Calculated properties

compound, symmetry, theory, MLIP-predicted bulk modulus (Reuss average) at 300 K [GPa]
Ba2CrNbO6, "Fm-3m, cubic", "a learned potential, Reuss's bound at 300 K, on a structure that the potential relaxed and DFT didn't", 170.8